monoclinic Sr23HgSi8O40 (P2, no. 3) by DFT (r2SCAN) => unit cell volume 1043 Å³, number of formula units Z 1
Ga5AsSb4 (Imm2) by DFT (r2SCAN) => unit cell volume 550.9 Å³, number of atoms in the cell 20
orthorhombic BaPb3S4 (Cmmm, no. 65) by DFT (PBEsol) => unit cell volume 435.2 Å³, number of atoms in the cell 16
rhombohedral Cd7S4Se3 (R3m, no. 160) by optB88-vdW => unit cell volume (hexagonal axes, Z = 3) 1157 Å³